Calculated properties

formula; space group; functional; remark; result
Ga2TeSe; #156; PBE+D3(BJ); -; "unit cell volume (16 atoms) 434.7 Å³; volume per atom 27.17 Å³"
GeTa4C4Sn; #44; MACE-MPA-0 (machine-learned potential); -; "unit cell volume 325.3 Å³; number of atoms in the cell 20"
Cs3Sb2Br9; #164; r²SCAN-L; -; "unit cell volume 532.8 Å³; number of atoms in the cell 14"
AuInSn intermetallic; #166; r2SCAN; -; "unit cell volume (hexagonal axes, 18 atoms) 439.3 Å³; volume per atom 24.40 Å³"
RbTl3La2In2O8; #12; r2SCAN; -; "unit cell volume 558.8 Å³; number of atoms in the cell 32"
BaSrI2Cl2; R3m; r2SCAN; -; "unit cell volume (hexagonal axes) 696.8 Å³; number of formula units Z 3"
hafnium zirconium titanium oxide HfZrTi2O8; #119; SevenNet-0+D3(BJ) (machine-learned potential); -; "unit cell volume 297.0 Å³; number of formula units Z 2"
Ga3AlN2As2; #42; LDA; -; "unit cell volume 508.5 Å³; number of formula units Z 4; volume per atom 15.89 Å³"
TiWP2; P-3m1; PBEsol+SOC; -; unit cell volume (Z = 1) 57.42 Å³
Sc3Pd12Cu intermetallic; #123; r2SCAN; -; unit cell volume (Z = 1) 245.3 Å³
LaZrIr intermetallic; #129; PBEsol; -; unit cell volume (Z = 2) 144.6 Å³
wurtzite AlSb; #186; WC; -; unit cell volume (4 atoms) 116.4 Å³
KBr2; C2/m; PET-OMat-S (machine-learned potential); -; "unit cell volume (Z = 4) 517.8 Å³; volume per atom 43.15 Å³"
Ge2SnC2; #12; PBEsol; -; "unit cell volume (20 atoms) 292.6 Å³; volume per atom 14.63 Å³"
Sr2Mn2O4Te; #62; r2SCAN; -; unit cell volume (Z = 4) 636.8 Å³
InBi intermetallic; #129; PBEsol; doubtful: it relaxed to a cell whose proportions differ from the given one's by over 8%; unit cell volume (4 atoms) 117.2 Å³
scandium boride ScB2; #63; r2SCAN; -; "unit cell volume 142.8 Å³; number of atoms in the cell 12; volume per atom 11.90 Å³"
HgSe6Br2; #12; r²SCAN+rVV10; -; "unit cell volume 496.4 Å³; number of formula units Z 2"
CsFe(CO3)2; #167; r2SCAN; -; unit cell volume (hexagonal axes, Z = 6) 843.0 Å³
211 MAX phase Nb2AlC; -; SCAN; -; unit cell volume (8 atoms) 115.7 Å³
Nb18VGa11 intermetallic; #5; PBEsol; -; "unit cell volume (60 atoms) 987.6 Å³; volume per atom 16.46 Å³"
Rb2AgVS4; Fddd; PBE+U; -; "unit cell volume 1911 Å³; number of atoms in the cell 64"
cadmium mercury telluride Cd3HgTe4; #221; PET-OMat-S (machine-learned potential); -; "unit cell volume 231.0 Å³; number of atoms in the cell 8; volume per atom 28.88 Å³"
TiIn3C3; P63/mmc; HISS; doubtful: a missing or small moment may come from starting with too little spin, or none; unit cell volume (Z = 2) 209.6 Å³
InBO2; #76; r2SCAN; -; "unit cell volume 487.0 Å³; number of formula units Z 8"
pyrite RuS2; -; HSE06+D3; -; unit cell volume (Z = 4) 170.3 Å³
Fe3Co2Ni7 intermetallic; #115; SevenNet-0 (machine-learned potential); -; unit cell volume (Z = 1) 132.8 Å³
CsRbIn2O2; Cm; PBEsol; -; "unit cell volume 308.0 Å³; number of formula units Z 2"
ZnRh2In intermetallic; #225; r2SCAN; -; "unit cell volume 238.4 Å³; number of atoms in the cell 16"
alpha-cristobalite SiO2; #92; SevenNet-0 (machine-learned potential); -; "unit cell volume (Z = 4) 184.4 Å³; volume per atom 15.36 Å³"
strontium palladium fluoride SrPdF4; #131; r2SCAN; -; "unit cell volume 207.2 Å³; number of atoms in the cell 12"
beryllium mercury telluride BeHg4Te5; #82; r2SCAN; -; "unit cell volume 646.7 Å³; number of atoms in the cell 20"